DFT results

DFT (r2SCAN) run on TcLaNa14Si4O20 (space group I-4, #82) finished: unit-cell volume = 1042 Å³, number of atoms in the cell = 80
DFT (r2SCAN) run on Ga2Mo3N (space group P4_132, #213) finished: unit-cell volume (Z = 4) = 315.8 Å³, volume per atom = 13.16 Å³
DFT (PBE) run on Te2MoO9 (space group Cmmm, #65) finished: unit-cell volume = 359.0 Å³, number of atoms in the cell = 24
DFT (r2SCAN) run on Bi2AuTe (space group R-3m, #166) finished: unit-cell volume (hexagonal axes) = 351.4 Å³, number of formula units Z = 3
DFT (PBE) run on TiZrHfN3 (space group Imm2, #44) finished: unit-cell volume (Z = 2) = 134.8 Å³, volume per atom = 11.23 Å³
HSE06+D3(BJ) run on ordered Hf3Te0.5Se1.5 (space group Amm2, #38) finished: unit-cell volume (20 atoms) = 413.9 Å³, volume per atom = 20.69 Å³
vdW-DF-C09 run on NbCuO3 (space group R-3c, #167) finished: unit-cell volume (hexagonal axes, 30 atoms) = 330.1 Å³, volume per atom = 11.00 Å³
r2SCAN+rVV10 run on TaScO2F4 (space group Amm2, #38) finished: unit-cell volume = 248.6 Å³, number of atoms in the cell = 16, volume per atom = 15.54 Å³
GAM run on Hg2CdS3 (space group Cc, #9) finished: unit-cell volume = 665.1 Å³, number of atoms in the cell = 24
r2SCAN+rVV10 run on Ba2PtH (space group P-3m1) finished: unit-cell volume = 116.9 Å³, number of atoms in the cell = 4, volume per atom = 29.22 Å³
DFT-LDA run on Sc2S3 (scandium sesquisulfide) (space group Immm, #71) finished: unit-cell volume (10 atoms) = 200.4 Å³, volume per atom = 20.04 Å³
DFT (PBEsol) run on Al2In2N3As (space group Cm, #8) finished: unit-cell volume (16 atoms) = 244.5 Å³